Calculated properties

Compound & Symmetry & Functional & Result \\
\hline
Ca$_{2}$MgWO$_{6}$ (calcium magnesium tungstate) & P2$_{1}$/c & DFT-r2SCAN & unit-cell volume 231.1 Å³; number of formula units Z 2; volume per atom 11.56 Å³ \\
BiTeO$_{4}$ & Cc & DFT-r2SCAN & unit-cell volume (48 atoms) 673.4 Å³ \\
TlCuO & C2/c & r2SCAN+U & unit-cell volume (24 atoms) 515.0 Å³ \\
W2Ta3Ni & P4/mmm & MACE-MPA-0 (machine-learned potential) & cell volume 97.65 Å³; number of atoms in the cell 6 \\
velikite (Cu$_{2}$HgSnS$_{4}$) & - & DFT-HSE06 & volume of the conventional unit cell (16 atoms) 345.3 Å³ \\
Na$_{3}$NbO$_{4}$ (sodium orthoniobate) & R3m & DFT-r2SCAN & volume of the unit cell (hexagonal axes) 314.4 Å³; number of atoms in the cell 24; volume per atom 13.10 Å³ \\
Ca2IrO4 & Cmce & DFT-PBEsol & cell volume V 347.8 Å³; number of atoms in the cell 28; volume per atom 12.42 Å³ \\
Ba$_{3}$LaAs$_{2}$ & Immm & DFT-r2SCAN & unit cell volume 427.7 Å³; number of atoms in the cell 12 \\
InCl$_{3}$ (indium(III) chloride) & R$\bar{3}$c & r2SCAN+rVV10 & unit-cell volume (hexagonal axes, 24 atoms) 577.4 Å³; volume per atom 24.06 Å³ \\
YbPd & Pm-3m & DFT-r2SCAN & conventional cell volume (2 atoms) 41.62 Å³ \\
Cs$_{5}$U$_{2}$S$_{4}$ICl$_{8}$ & Immm & r2SCAN+rVV10 & cell volume V 1343 Å³; number of atoms in the cell 40 \\
In$_{2}$PAs & Cm & SCAN & volume of the conventional unit cell 644.5 Å³; number of formula units Z 6 \\